Calculated properties

r2SCAN predicts that ZrTi$_2$W in P4/mmm has an absolute value of eQV_zz/h at the titanium nucleus of 10.3 MHz, a highest nuclear quadrupole resonance frequency of titanium of 2.20 MHz, a tungsten electric field gradient (V$_{zz}$) of 19.7 ×10²¹ V/m² and an EFG asymmetry (W) of 0.00.
r2SCAN gives Mg2Au6Al in P42/mnm an absolute value of eQV_zz/h at the aluminum nucleus of 3.52 MHz and a highest nuclear quadrupole resonance frequency of aluminum of 0.943 MHz.
r2SCAN gives Sc$_2$NiCuGa$_4$ in Amm2 an absolute value of eQV_zz/h at the copper nucleus of 13.6 MHz and a highest nuclear quadrupole resonance frequency of copper of 6.81 MHz.
r²SCAN+rVV10 gives CsK2At3 in P-3m1 an absolute value of eQV_zz/h at the potassium nucleus of 0.317 MHz and a highest nuclear quadrupole resonance frequency of potassium of 0.159 MHz.
r2SCAN predicts that MgRu$_4$Sn$_6$ in I$\bar{4}$2m has an absolute value of eQV_zz/h at the ruthenium nucleus of 89.5 MHz and a highest nuclear quadrupole resonance frequency of ruthenium of 25.1 MHz.
r2SCAN gives Pd8InGa2 in C2/m an absolute value of eQV_zz/h at the gallium nucleus of 16.1 MHz and a highest nuclear quadrupole resonance frequency of gallium of 8.72 MHz.
r²SCAN+rVV10 gives Sr6Ge2ON in P21/c an absolute value of eQV_zz/h at the oxygen nucleus of 0.048 MHz, a highest nuclear quadrupole resonance frequency of oxygen of 0.013 MHz, a nitrogen electric field gradient (V$_{zz}$) of -0.09 ×10²¹ V/m², an EFG asymmetry (N) of 0.38, an absolute value of eQV_zz/h at the nitrogen nucleus of 0.042 MHz and a highest nuclear quadrupole resonance frequency of nitrogen of 0.036 MHz.
r2SCAN predicts that K2BaRuO4 in I-4m2 has an absolute value of eQV_zz/h at the ruthenium nucleus of 13.6 MHz, a highest nuclear quadrupole resonance frequency of ruthenium of 4.09 MHz, an oxygen electric field gradient (V$_{zz}$) of -1.12 ×10²¹ V/m², an EFG asymmetry (O) of 0.56, an absolute value of eQV_zz/h at the oxygen nucleus of 0.694 MHz and a highest nuclear quadrupole resonance frequency of oxygen of 0.198 MHz.
r2SCAN predicts that Al$_2$GeO$_4$(OH)$_2$ in C2/c has an absolute value of eQV_zz/h at the germanium nucleus of 24.4 MHz, a highest nuclear quadrupole resonance frequency of germanium of 4.05 MHz, a hydrogen electric field gradient (V$_{zz}$) of 4.06 ×10²¹ V/m², an EFG asymmetry (H) of 0.07, an absolute value of eQV_zz/h at the hydrogen nucleus of 0.281 MHz and a highest nuclear quadrupole resonance frequency of hydrogen of 0.216 MHz.
r2SCAN gives Ru$_2$CrAl in P4/mmm an absolute value of eQV_zz/h at the chromium nucleus of 8.57 MHz, a highest nuclear quadrupole resonance frequency of chromium of 4.28 MHz, an aluminum electric field gradient (V$_{zz}$) of -0.57 ×10²¹ V/m², an EFG asymmetry (Al) of 0.00, an absolute value of eQV_zz/h at the aluminum nucleus of 2.00 MHz and a highest nuclear quadrupole resonance frequency of aluminum of 0.601 MHz.
r2SCAN gives Na$_2$GaBS$_4$ in I$\bar{4}$ an absolute value of eQV_zz/h at the boron nucleus of 0.207 MHz, a highest nuclear quadrupole resonance frequency of boron of 0.104 MHz, a sulfur electric field gradient (V$_{zz}$) of 12.0 ×10²¹ V/m², an EFG asymmetry (S) of 0.76, an absolute value of eQV_zz/h at the sulfur nucleus of 20.1 MHz and a highest nuclear quadrupole resonance frequency of sulfur of 11.0 MHz.
r²SCAN+U gives AcFeHfO$_5$ in C2/c an absolute value of eQV_zz/h at the hafnium nucleus of 2254 MHz and a highest nuclear quadrupole resonance frequency of hafnium of 477 MHz.
r2SCAN gives KBi(CO$_3$)$_2$ in C2/c an absolute value of eQV_zz/h at the bismuth nucleus of 187 MHz, a highest nuclear quadrupole resonance frequency of bismuth of 29.9 MHz, a carbon electric field gradient (V$_{zz}$) of 3.81 ×10²¹ V/m² and an EFG asymmetry (C) of 0.36.
r2SCAN predicts that Mg$_2$Cu$_3$Ga$_4$ in Fmmm has an absolute value of eQV_zz/h at the gallium nucleus of 28.2 MHz and a highest nuclear quadrupole resonance frequency of gallium of 15.3 MHz.
r²SCAN+rVV10 gives C$_6$H$_{16}$I$_2$N$_2$Pt in C2/c an absolute value of eQV_zz/h at the iodine nucleus of 1004 MHz and a highest nuclear quadrupole resonance frequency of iodine of 299 MHz.
r²SCAN+rVV10 gives SrAgSBr in R$\bar{3}$m an absolute value of eQV_zz/h at the bromine nucleus of 0.435 MHz and a highest nuclear quadrupole resonance frequency of bromine of 0.217 MHz.
r2SCAN gives CaNi$_3$ZnC in P6/mmm an absolute value of eQV_zz/h at the zinc nucleus of 19.8 MHz, a highest nuclear quadrupole resonance frequency of zinc of 5.95 MHz, a carbon electric field gradient (V$_{zz}$) of 0.51 ×10²¹ V/m² and an EFG asymmetry (C) of 0.00.
r2SCAN gives RbMgZnF$_6$ in Imma an absolute value of eQV_zz/h at the magnesium nucleus of 6.35 MHz, a highest nuclear quadrupole resonance frequency of magnesium of 1.78 MHz, a zinc electric field gradient (V$_{zz}$) of -2.20 ×10²¹ V/m², an EFG asymmetry (Zn) of 0.52, an absolute value of eQV_zz/h at the zinc nucleus of 6.49 MHz and a highest nuclear quadrupole resonance frequency of zinc of 1.86 MHz.
r2SCAN gives SmZnGa in P6$_3$/mmc an absolute value of eQV_zz/h at the gallium nucleus of 14.9 MHz and a highest nuclear quadrupole resonance frequency of gallium of 7.47 MHz.
r2SCAN predicts that LuZn$_2$ in Imma has an absolute value of eQV_zz/h at the zinc nucleus of 15.9 MHz and a highest nuclear quadrupole resonance frequency of zinc of 4.76 MHz.
r2SCAN gives ZrMo in Imma an absolute value of eQV_zz/h at the molybdenum nucleus of 1.63 MHz and a highest nuclear quadrupole resonance frequency of molybdenum of 0.473 MHz.
r2SCAN predicts that Ni$_8$ZnGe$_2$ in C2/m has an absolute value of eQV_zz/h at the germanium nucleus of 29.7 MHz and a highest nuclear quadrupole resonance frequency of germanium of 4.70 MHz.
r2SCAN predicts that Sc$_5$RuAl$_2$ in Pbam has an absolute value of eQV_zz/h at the aluminum nucleus of 6.72 MHz and a highest nuclear quadrupole resonance frequency of aluminum of 2.00 MHz.
r2SCAN gives KBa$_2$Os$_3$O$_{12}$ in R$\bar{3}$m an absolute value of eQV_zz/h at the barium nucleus of 32.3 MHz and a highest nuclear quadrupole resonance frequency of barium of 16.2 MHz.
r2SCAN gives ordered Zr$_{1.5}$Ti$_{0.5}$As in Immm an absolute value of eQV_zz/h at the arsenic nucleus of 8.14 MHz and a highest nuclear quadrupole resonance frequency of arsenic of 4.09 MHz.
r2SCAN gives Sc3MgN in C2/m an absolute value of eQV_zz/h at the nitrogen nucleus of 0.396 MHz and a highest nuclear quadrupole resonance frequency of nitrogen of 0.320 MHz.
r2SCAN gives CrMnGaC in P$\bar{3}$m1 an absolute value of eQV_zz/h at the manganese nucleus of 12.7 MHz, a highest nuclear quadrupole resonance frequency of manganese of 3.72 MHz, a gallium electric field gradient (V$_{zz}$) of -11.9 ×10²¹ V/m², an EFG asymmetry (Ga) of 0.01, an absolute value of eQV_zz/h at the gallium nucleus of 49.2 MHz and a highest nuclear quadrupole resonance frequency of gallium of 24.6 MHz.
r2SCAN gives MnScAlS$_4$ in Imma an absolute value of eQV_zz/h at the scandium nucleus of 7.64 MHz, a highest nuclear quadrupole resonance frequency of scandium of 1.60 MHz, an aluminum electric field gradient (V$_{zz}$) of -0.61 ×10²¹ V/m², an EFG asymmetry (Al) of 0.70, an absolute value of eQV_zz/h at the aluminum nucleus of 2.17 MHz and a highest nuclear quadrupole resonance frequency of aluminum of 0.603 MHz.
r2SCAN predicts that BaAuIn in P$\bar{6}$m2 has an absolute value of eQV_zz/h at the indium nucleus of 267 MHz and a highest nuclear quadrupole resonance frequency of indium of 44.5 MHz.
r2SCAN predicts that Y$_3$Ru$_2$Ga in P4/mmm has an absolute value of eQV_zz/h at the gallium nucleus of 3.27 MHz and a highest nuclear quadrupole resonance frequency of gallium of 1.63 MHz.
r2SCAN gives Mo$_3$Zn$_2$N in P4$_1$32 an absolute value of eQV_zz/h at the zinc nucleus of 6.49 MHz, a highest nuclear quadrupole resonance frequency of zinc of 1.95 MHz, a nitrogen electric field gradient (V$_{zz}$) of -0.43 ×10²¹ V/m², an EFG asymmetry (N) of 0.00, an absolute value of eQV_zz/h at the nitrogen nucleus of 0.212 MHz and a highest nuclear quadrupole resonance frequency of nitrogen of 0.159 MHz.
r²SCAN+U predicts that BaCu(PO$_4$)Cl in P2$_1$2$_1$2$_1$ has an absolute value of eQV_zz/h at the copper nucleus of 94.6 MHz, a highest nuclear quadrupole resonance frequency of copper of 47.4 MHz, a phosphorus electric field gradient (V$_{zz}$) of -1.16 ×10²¹ V/m², an EFG asymmetry (P) of 0.51, a chlorine electric field gradient (V$_{zz}$) of -4.58 ×10²¹ V/m² and an EFG asymmetry (Cl) of 0.91.